DFT results

Q: What does PET-OMat-S (machine-learned potential) give for In₅As₂Sb₃ (No. 160)?
A: The unit cell volume (hexagonal axes) is 1012 Å³ and the number of formula units Z is 3.

Task: estimate the r2SCAN result for Ta6Ni7 (R-3m).
Answer: unit cell volume (hexagonal axes, 39 atoms) 532.0 Å³

Task: estimate the LDA result for cubic rubidium hexabromostannate(IV).
Answer: unit cell volume 1102 Å³ and number of atoms in the cell 36

Task: estimate the GFN1-xTB (tight binding) result for SiGe (No. 45).
Answer: unit cell volume 340.6 Å³ and number of atoms in the cell 16

Task: estimate the r2SCAN+U result for Y₂CuFeO₅ (yttrium copper iron oxide) (No. 62).
Answer: unit cell volume 495.4 Å³, number of atoms in the cell 36 and volume per atom 13.76 Å³

Task: estimate the r2SCAN result for In3Ga2P5 (I-4m2).
Answer: unit cell volume 468.6 Å³ and number of formula units Z 2

Task: estimate the HISS result for LaNiMnGe₂ (lanthanum nickel manganese germanide) (No. 22) (remark: doubtful).
Answer: unit cell volume (Z = 4) 372.4 Å³ and volume per atom 18.62 Å³

Q: What does HSE06 give for cubic K₂Cd₂(SO₄)₃?
A: The unit cell volume is 1124 Å³ and the number of atoms in the cell is 76.

Q: What does r2SCAN give for ScInN₂ (scandium indium nitride) (No. 156)?
A: The unit cell volume is 60.09 Å³ and the number of atoms in the cell is 4.

Q: What does PBEsol give for Sr₂ZrPbO₆ (strontium zirconium lead oxide) (No. 225)?
A: The unit cell volume (Z = 4) is 582.4 Å³ and the volume per atom is 14.56 Å³.

Q: What does PET-OMat (a learned potential that was trained on PBE), at its own relaxed structure and not DFT's give for MgZn2-type ScFe₂?
A: The unit cell volume is 168.7 Å³ and the number of atoms in the cell is 12.

Q: What does revPBE give for wurtzite copper monochloride?
A: The unit cell volume (Z = 2) is 83.68 Å³.

Task: estimate the SevenNet-l3i5 (machine-learned potential) result for intermetallic EuRhPdAl₉ (No. 187).
Answer: unit cell volume 225.9 Å³ and number of formula units Z 1

Q: What does rVV10 give for TeSe (No. 5)?
A: The unit cell volume (12 atoms) is 371.8 Å³.

Q: What does PBE give for Rb2PbSnCl6 (P4/mmm)?
A: The unit cell volume (Z = 1) is 361.5 Å³.

Task: estimate the r2SCAN result for calcium imide (No. 59).
Answer: unit cell volume 69.78 Å³ and number of atoms in the cell 6

Q: What does PBEsol give for Cu₂CdPbS₂Se₂ (No. 42)?
A: The unit cell volume is 738.9 Å³ and the number of formula units Z is 4.

Task: estimate the r2SCAN+U result for NbWO₅ (niobium tungsten oxide) (No. 10).
Answer: unit cell volume 381.9 Å³ and number of atoms in the cell 28

Task: estimate the PBEsol result for ZnPbTe₂ (zinc lead telluride) (No. 115).
Answer: unit cell volume 144.0 Å³ and number of formula units Z 1

Q: What does SevenNet-l3i5 (machine-learned potential) give for Sn₂MnTe₂F₂ (No. 115)?
A: The unit cell volume (Z = 1) is 165.4 Å³.

Task: estimate the optB88-vdW result for beta-molybdenum digermanide (No. 139).
Answer: unit cell volume 95.80 Å³, number of formula units Z 2 and volume per atom 15.97 Å³

Task: estimate the WC result for anatase hafnium(IV) oxide.
Answer: unit cell volume (Z = 4) 168.1 Å³

Task: estimate the r2SCAN result for intermetallic Mg₂Sc₄Pd₃Zn₃ (No. 44).
Answer: unit cell volume 422.1 Å³ and number of atoms in the cell 24

Task: estimate the HSE06 result for CaZnTe2 (P-31m).
Answer: unit cell volume (Z = 3) 342.1 Å³

Q: What does MS1 give for LaAlSi (lanthanum aluminum silicide) (No. 187)?
A: The unit cell volume is 68.60 Å³, the number of formula units Z is 1 and the volume per atom is 22.87 Å³.

Q: What does r2SCAN+rVV10 give for C₁₄H₁₀O₂N₂Cl₂ (No. 2)?
A: The unit cell volume is 309.6 Å³ and the number of atoms in the cell is 30.

Q: What does MACE-MPA-0 (machine-learned potential) give for HfZrCoSi₂ (hafnium zirconium cobalt silicide) (No. 12)?
A: The unit cell volume (20 atoms) is 314.2 Å³.

Task: estimate the PBEsol result for intermetallic RuPt₂Ag (No. 123).
Answer: unit cell volume (Z = 1) 59.85 Å³

Q: What does TM give for AlSnS₂ (aluminum tin sulfide) (No. 140)?
A: The unit cell volume is 366.8 Å³ and the number of formula units Z is 4.

Q: What does PBEsol give for CsCl₂ (cesium chloride) (No. 12)?
A: The unit cell volume (12 atoms) is 451.7 Å³.

Task: estimate the r2SCAN+rVV10 result for Ti₄Au₃TlC₂ (titanium gold thallium carbide) (No. 187).
Answer: unit cell volume (Z = 1) 151.3 Å³ and volume per atom 15.13 Å³

Task: estimate the N12-SX result for Li₃AcAs₂ (lithium actinium arsenide) (No. 164).
Answer: unit cell volume 119.9 Å³ and number of atoms in the cell 6